DFT results

Compound  Theory  Result
B1 MgO  r²SCAN  volume of the unit cell 74.67 Å³; number of formula units Z 4
ε-Ni₃N  PET-OMat-S (machine-learned potential)  unit-cell volume (Z = 2) 78.73 Å³